{"compound": "Sr2ZnSbAs", "space_group": "Cmc2_1", "method": "r2SCAN+rVV10 shifted to the HSE06 gap", "long-wavelength limit of the optical refractive index n∞": 2.99, "ion-clamped dielectric constant": 8.96, "refractive index at a wavelength of 589 nm": 3.86, "long-wavelength birefringence": 0.236, "birefringence (λ = 589 nm)": 0.521, "optical absorption edge at 1 μm⁻¹ (direct transitions only) [eV]": 1.83}
{"compound": "monoclinic erbium orthoniobate", "method": "DFT (r2SCAN)", "static relative permittivity": 19.4, "expt.": "static permittivity 16.6 (ceramic, at microwave frequency)"}